Within r²SCAN, Sr6Fe(CN2)2N3 in #18 is found to have a me*[100] of 1.1 m_0, an electron m* (∥ c) of 1.2 m_0 and a conduction-band effective mass along b of 3.2 m_0. CrCl2 in Pnnm was studied in r²SCAN+U, where its Vzz at the Cr nucleus equals -3.83 ×10²¹ V/m², its asymmetry parameter of the electric field gradient at Cr equals 0.16, its absolute value of eQV_zz/h at the chromium nucleus equals 13.9 MHz, its highest-frequency Cr NQR line equals 6.98 MHz, its Vzz at the Cl nucleus equals -9.60 ×10²¹ V/m² and its asymmetry parameter of the electric field gradient at Cl equals 0.05. Sc6CuAl3 in #11 was studied in r²SCAN, where its Sc 3d projected DOS at the Fermi level (states/eV per Sc atom) equals 0.93, its Cu 3d projected DOS at the Fermi level (states/eV per Cu atom) equals 0.14 and its Al 3p projected DOS at the Fermi level (states/eV per Al atom) equals 0.28. Within r²SCAN, Ni0.54Pt0.28Al0.18 amorphous alloy (remark: a learned potential made the glass; some cells are partly ordered) is found to have a specific heat capacity in the harmonic approximation at 500 K of 0.266 J g⁻¹ K⁻¹ and a specific heat capacity in the harmonic approximation at 600 K of 0.268 J g⁻¹ K⁻¹. Within r²SCAN, Cd2Au2O7 in Imma is found to have a bulk elastic modulus of 169 GPa. Within r²SCAN, YSc2RhPd2Sn3 in #38 is found to have an absorptive part of the interband relative permittivity at 0.5 eV of 3.1, an absorptive part of the interband relative permittivity at 0.75 eV of 3.9, an absorptive part of the interband relative permittivity at 1 eV of 12, an absorptive part of the interband relative permittivity at 1.25 eV of 27, an absorptive part of the interband relative permittivity at 1.5 eV of 22 and an absorptive part of the interband relative permittivity at 2 eV of 24. indium niobate (InNbO4) in #30 (+1.2% (001) biaxial strain) was studied in r²SCAN, where its calculated band gap equals 3.7 eV. Within SOGGA, Ti5ZnSb2 in I4/mcm is found to have an average DOS within approximately ±0.4 eV of the Fermi level of 1.038 states/eV per atom. VCoAs in Pnma (at 300 K) was studied in r²SCAN, where its wavenumber below which modes carry 50% of the heat in a polycrystal with 100 nm grains equals 124 cm^-1 and its wavenumber below which modes carry 90% of the heat in a polycrystal with 100 nm grains equals 228 cm^-1. Within HSE06, BiMgF6 in R-3 is found to have a birefringence at 193 nm from the HSE06 band structure of 0.038 and a HSE06 refractive index at 193 nm of 1.96. Within r²SCAN+U, CsMnF4 in #85 (T = 300 K) is found to have a lattice thermal conductivity κL in the a direction of 1.1 W/(m K), a phonon thermal conductivity along b of 1.1 W/(m K) and a lattice thermal conductivity along the c axis of 0.59 W/(m K). Rb4LiNp3O12 in #229 was studied in r²SCAN shifted to the HSE06 gap, where its direct absorption edge (α = 10 μm⁻¹) equals 4.43 eV, its direct optical absorption coefficient α at λ = 589 nm equals 0.00 per μm and its ideal PCE at 0.5 μm absorber thickness (direct transitions only) equals 0.2 %. Within HSE06, Ce5YP6 in C2/m is found to have a calculated band gap of 0.0 eV. Within HSE06 + spin-orbit coupling, hole carriers in ordered PbZr0.5Ti0.5O3 in #8 is found to have a thermopower at 300 K for a doping level of 1e+18 cm⁻³ of 441 μV K⁻¹, a thermopower at 300 K for a doping level of 1e+19 cm⁻³ of 246 μV K⁻¹, a thermopower at 300 K for a doping level of 1e+20 cm⁻³ of 88 μV K⁻¹ and a thermopower at 300 K for a doping level of 1e+21 cm⁻³ of 56 μV K⁻¹. Mg2HgSe3 in #9 was studied in r²SCAN+rVV10 and r²SCAN, where its largest longitudinal component of the piezoelectric stress tensor in any direction equals 0.32 C/m2, its maximum longitudinal piezoelectric strain coefficient equals 7.1 pC/N, its maximum piezoelectric strain constant in shear equals 12.2 pC/N, its abs(dh) equals 0.2 pC/N, its max. longitudinal piezo voltage constant g equals 80.2 mV m/N and its (k_t²)_max equals 1.5 %. Pd5AuAs in #123 was studied in r²SCAN (remark: metallic, and in good metals electrons carry most of the heat), where its electronic contribution to the thermal conductivity at 300 K (Wiedemann–Franz law) equals 86 W/(m K), its Pugh's ratio B/G equals 3.42, its longitudinal sound velocity vL equals 4.36 km s⁻¹, its vt equals 2.00 km s⁻¹, its average sound speed v_avg equals 2.26 km s⁻¹, its Debye temperature θD equals 266 K and its minimum lattice thermal conductivity κ_min equals 0.73 W/(m K). SrCdMn2Cl8 in P2/m was studied in r²SCAN+U+rVV10 shifted to the HSE06 gap, where its direct absorption edge (α = 1 μm⁻¹) equals 4.98 eV, its calculated blueshift of the absorption onset from the bandgap equals 0.53 eV, its direct absorption edge (α = 10 μm⁻¹) equals 5.23 eV, its direct optical absorption coefficient α at λ = 589 nm equals 0.00 per μm and its ideal PCE at 0.5 μm absorber thickness (direct transitions only) equals 0.0 %. BaMn2Sb2 in #139 ([100] axis strained uniaxially by +3%) was studied in MS-B86bl (remark: not the ground state), where its total magnetic moment per atom equals 1.6 Bohr magnetons per atom. Hole carriers in HfZrTiNi3PdAs4 in #6 was studied in HSE06 + spin-orbit coupling, where its thermopower at 900 K for a doping level of 1e+18 cm⁻³ equals -13 μV K⁻¹, its thermopower at 900 K for a doping level of 1e+19 cm⁻³ equals -12 μV K⁻¹, its thermopower at 900 K for a doping level of 1e+20 cm⁻³ equals -4 μV K⁻¹ and its thermopower at 900 K for a doping level of 1e+21 cm⁻³ equals 38 μV K⁻¹. La8Sc7MoO24 in #2 was studied in HSE06, where its ΔHf equals -3.6 eV/atom. Within LDA, WTi2SiC4 in #156 is found to have an average DOS within approximately ±0.2 eV of the Fermi level of 0.333 states/eV per atom. Within r²SCAN, HfTi4Nb in #11 is found to have a largest sphere-integrated spin magnetic moment of 0.91 μB. Within r²SCAN, aluminum orthophosphate-31(10-10) surface (O (out of 4 O) termination above AlPO, O, 3 O (out of 4 O) and AlPO3, from the bulk band edges) is found to have a surface ionization potential of 10.4 eV. Within HSE06 + spin-orbit coupling, hole carriers in scandium sesquisulfide (Sc2S3) in #15 is found to have a thermopower at 300 K for a doping level of 1e+18 cm⁻³ of 425 μV K⁻¹, a thermopower at 300 K for a doping level of 1e+19 cm⁻³ of 237 μV K⁻¹, a thermopower at 300 K for a doping level of 1e+20 cm⁻³ of 110 μV K⁻¹ and a thermopower at 300 K for a doping level of 1e+21 cm⁻³ of 61 μV K⁻¹.